Simulation summary

| Formula | Space group | Functional | Result |
|---|---|---|---|
| IrCuZn | P3m1 | r²SCAN | imaginary part of the dielectric constant due to interband transitions at 3 eV 14; imaginary part of the dielectric constant due to interband transitions at 5 eV 6.8 |
| Mg3Pd4Bi | R-3m | r²SCAN | imaginary part of the dielectric constant due to interband transitions at 3 eV 10; imaginary part of the dielectric constant due to interband transitions at 5 eV 5.9 |
| antiperovskite Fe3AgN | - | r²SCAN | imaginary part of the dielectric constant due to interband transitions at 3 eV 16; imaginary part of the dielectric constant due to interband transitions at 5 eV 9.4 |
| La6Zn2Al | Immm | r²SCAN | imaginary part of the dielectric constant due to interband transitions at 0.5 eV 94; imaginary part of the dielectric constant due to interband transitions at 0.75 eV 67; imaginary part of the dielectric constant due to interband transitions at 1 eV 49; imaginary part of the dielectric constant due to interband transitions at 1.25 eV 39; imaginary part of the dielectric constant due to interband transitions at 1.5 eV 32; imaginary part of the dielectric constant due to interband transitions at 2 eV 21 |
| Y2Ir2Sn | Immm | r²SCAN | imaginary part of the dielectric constant due to interband transitions at 3 eV 16; imaginary part of the dielectric constant due to interband transitions at 5 eV 8.5 |
| CuCo4S8 | F-43m | r²SCAN | imaginary part of the dielectric constant due to interband transitions at 0.5 eV 65; imaginary part of the dielectric constant due to interband transitions at 0.75 eV 23; imaginary part of the dielectric constant due to interband transitions at 1 eV 7.8; imaginary part of the dielectric constant due to interband transitions at 1.25 eV 9.5; imaginary part of the dielectric constant due to interband transitions at 1.5 eV 9.3; imaginary part of the dielectric constant due to interband transitions at 2 eV 10 |
| BaHg | Pm-3m | r²SCAN | imaginary part of the dielectric constant due to interband transitions at 3 eV 2.9; imaginary part of the dielectric constant due to interband transitions at 5 eV 4.1 |
| Li3AuHg2In3 | P-62m | r²SCAN | imaginary part of the dielectric constant due to interband transitions at 0.5 eV 55; imaginary part of the dielectric constant due to interband transitions at 0.75 eV 38; imaginary part of the dielectric constant due to interband transitions at 1 eV 34; imaginary part of the dielectric constant due to interband transitions at 1.25 eV 37; imaginary part of the dielectric constant due to interband transitions at 1.5 eV 32; imaginary part of the dielectric constant due to interband transitions at 2 eV 21 |
| Sc3Pt4Si4 | Immm | r²SCAN | imaginary part of the dielectric constant due to interband transitions at 0.5 eV 18; imaginary part of the dielectric constant due to interband transitions at 0.75 eV 14; imaginary part of the dielectric constant due to interband transitions at 1 eV 9.1; imaginary part of the dielectric constant due to interband transitions at 1.25 eV 11; imaginary part of the dielectric constant due to interband transitions at 1.5 eV 17; imaginary part of the dielectric constant due to interband transitions at 2 eV 21 |
| Ca2MgAg3Sn4 | P-4m2 | r²SCAN | imaginary part of the dielectric constant due to interband transitions at 0.5 eV 40; imaginary part of the dielectric constant due to interband transitions at 0.75 eV 27; imaginary part of the dielectric constant due to interband transitions at 1 eV 22; imaginary part of the dielectric constant due to interband transitions at 1.25 eV 20; imaginary part of the dielectric constant due to interband transitions at 1.5 eV 16; imaginary part of the dielectric constant due to interband transitions at 2 eV 16 |
| ScCuAg | P4/nmm | r²SCAN | imaginary part of the dielectric constant due to interband transitions at 0.5 eV 44; imaginary part of the dielectric constant due to interband transitions at 0.75 eV 17; imaginary part of the dielectric constant due to interband transitions at 1 eV 12; imaginary part of the dielectric constant due to interband transitions at 1.25 eV 19; imaginary part of the dielectric constant due to interband transitions at 1.5 eV 17; imaginary part of the dielectric constant due to interband transitions at 2 eV 18 |
| La2BeSb4 | P-4m2 | r²SCAN+rVV10 | imaginary part of the dielectric constant due to interband transitions at 0.5 eV 26; imaginary part of the dielectric constant due to interband transitions at 0.75 eV 21; imaginary part of the dielectric constant due to interband transitions at 1 eV 16; imaginary part of the dielectric constant due to interband transitions at 1.25 eV 12; imaginary part of the dielectric constant due to interband transitions at 1.5 eV 11; imaginary part of the dielectric constant due to interband transitions at 2 eV 13 |
| CsNa2Si17 | Fd-3m | r²SCAN | imaginary part of the dielectric constant due to interband transitions at 0.5 eV 53; imaginary part of the dielectric constant due to interband transitions at 0.75 eV 22; imaginary part of the dielectric constant due to interband transitions at 1 eV 10; imaginary part of the dielectric constant due to interband transitions at 1.25 eV 3.8; imaginary part of the dielectric constant due to interband transitions at 1.5 eV 3.0; imaginary part of the dielectric constant due to interband transitions at 2 eV 1.5 |
| Fe5Rh | Cmmm | r²SCAN | imaginary part of the dielectric constant due to interband transitions at 3 eV 17; imaginary part of the dielectric constant due to interband transitions at 5 eV 6.4 |
| MgPd6As2 | C2/m | r²SCAN | imaginary part of the dielectric constant due to interband transitions at 3 eV 11; imaginary part of the dielectric constant due to interband transitions at 5 eV 6.5 |
| Mg8PtGa2 | C2/m | r²SCAN | imaginary part of the dielectric constant due to interband transitions at 3 eV 10; imaginary part of the dielectric constant due to interband transitions at 5 eV 2.9 |
| LaYAuZn | P4mm | r²SCAN | imaginary part of the dielectric constant due to interband transitions at 0.5 eV 75; imaginary part of the dielectric constant due to interband transitions at 0.75 eV 57; imaginary part of the dielectric constant due to interband transitions at 1 eV 42; imaginary part of the dielectric constant due to interband transitions at 1.25 eV 28; imaginary part of the dielectric constant due to interband transitions at 1.5 eV 19; imaginary part of the dielectric constant due to interband transitions at 2 eV 15 |
| In15Bi | P-6m2 | r²SCAN | imaginary part of the dielectric constant due to interband transitions at 0.5 eV 231; imaginary part of the dielectric constant due to interband transitions at 0.75 eV 100; imaginary part of the dielectric constant due to interband transitions at 1 eV 71; imaginary part of the dielectric constant due to interband transitions at 1.25 eV 52; imaginary part of the dielectric constant due to interband transitions at 1.5 eV 33; imaginary part of the dielectric constant due to interband transitions at 2 eV 14 |
| ZrPt9In2 | P4/mmm | r²SCAN | imaginary part of the dielectric constant due to interband transitions at 3 eV 16; imaginary part of the dielectric constant due to interband transitions at 5 eV 8.1 |
| Ni4Ir2GaSi | P-4m2 | r²SCAN | imaginary part of the dielectric constant due to interband transitions at 3 eV 13; imaginary part of the dielectric constant due to interband transitions at 5 eV 6.8 |
| Sr2PdCuAs4 | Amm2 | r²SCAN | imaginary part of the dielectric constant due to interband transitions at 0.5 eV 36; imaginary part of the dielectric constant due to interband transitions at 0.75 eV 32; imaginary part of the dielectric constant due to interband transitions at 1 eV 19; imaginary part of the dielectric constant due to interband transitions at 1.25 eV 12; imaginary part of the dielectric constant due to interband transitions at 1.5 eV 8.7; imaginary part of the dielectric constant due to interband transitions at 2 eV 7.1 |
| Ba2AuIn3Al4 | P-4m2 | r²SCAN | imaginary part of the dielectric constant due to interband transitions at 3 eV 16; imaginary part of the dielectric constant due to interband transitions at 5 eV 4.8 |
| YPtAl3 | P21/m | r²SCAN | imaginary part of the dielectric constant due to interband transitions at 3 eV 13; imaginary part of the dielectric constant due to interband transitions at 5 eV 7.7 |
| RhCu2Zn3 | Cmmm | r²SCAN | imaginary part of the dielectric constant due to interband transitions at 0.5 eV 98; imaginary part of the dielectric constant due to interband transitions at 0.75 eV 48; imaginary part of the dielectric constant due to interband transitions at 1 eV 32; imaginary part of the dielectric constant due to interband transitions at 1.25 eV 24; imaginary part of the dielectric constant due to interband transitions at 1.5 eV 22; imaginary part of the dielectric constant due to interband transitions at 2 eV 12 |
| Bi2Sb2Te3 | R-3m | r²SCAN+rVV10 | imaginary part of the dielectric constant due to interband transitions at 3 eV 12; imaginary part of the dielectric constant due to interband transitions at 5 eV 2.8 |
| Ti2WZn | P4/mmm | r²SCAN | imaginary part of the dielectric constant due to interband transitions at 0.5 eV 72; imaginary part of the dielectric constant due to interband transitions at 0.75 eV 34; imaginary part of the dielectric constant due to interband transitions at 1 eV 27; imaginary part of the dielectric constant due to interband transitions at 1.25 eV 27; imaginary part of the dielectric constant due to interband transitions at 1.5 eV 28; imaginary part of the dielectric constant due to interband transitions at 2 eV 28 |
| La3Pt8Zn | R3m | r²SCAN | imaginary part of the dielectric constant due to interband transitions at 3 eV 15; imaginary part of the dielectric constant due to interband transitions at 5 eV 9.3 |
| Nb3Mo2Rh | P4/mmm | r²SCAN | imaginary part of the dielectric constant due to interband transitions at 3 eV 19; imaginary part of the dielectric constant due to interband transitions at 5 eV 17 |
| In5Ga5Bi | P-6m2 | r²SCAN | imaginary part of the dielectric constant due to interband transitions at 0.5 eV 149; imaginary part of the dielectric constant due to interband transitions at 0.75 eV 98; imaginary part of the dielectric constant due to interband transitions at 1 eV 91; imaginary part of the dielectric constant due to interband transitions at 1.25 eV 65; imaginary part of the dielectric constant due to interband transitions at 1.5 eV 54; imaginary part of the dielectric constant due to interband transitions at 2 eV 27 |
| AgZr3S6 | R-3 | r²SCAN | imaginary part of the dielectric constant due to interband transitions at 0.5 eV 4.7; imaginary part of the dielectric constant due to interband transitions at 0.75 eV 1.0; imaginary part of the dielectric constant due to interband transitions at 1 eV 0.35; imaginary part of the dielectric constant due to interband transitions at 1.25 eV 0.21; imaginary part of the dielectric constant due to interband transitions at 1.5 eV 0.19; imaginary part of the dielectric constant due to interband transitions at 2 eV 3.7 |
| Sr3Mn2RuO9 | P-3m1 | r²SCAN+U | imaginary part of the dielectric constant due to interband transitions at 3 eV 4.8; imaginary part of the dielectric constant due to interband transitions at 5 eV 4.2 |
| Ta2Al5Ge5 | Cmcm | r²SCAN | imaginary part of the dielectric constant due to interband transitions at 0.5 eV 38; imaginary part of the dielectric constant due to interband transitions at 0.75 eV 39; imaginary part of the dielectric constant due to interband transitions at 1 eV 33; imaginary part of the dielectric constant due to interband transitions at 1.25 eV 30; imaginary part of the dielectric constant due to interband transitions at 1.5 eV 29; imaginary part of the dielectric constant due to interband transitions at 2 eV 25 |